First-principles data

S3SbSr (Pnma, #62)
functional: r²SCAN
quadrupole coupling size (Sb): 97.5 MHz
highest NQR line (Sb): 29.3 MHz

Ag4AlGa2 (P-1, #2)
functional: r²SCAN
states at the Fermi level: 0.25 per eV per atom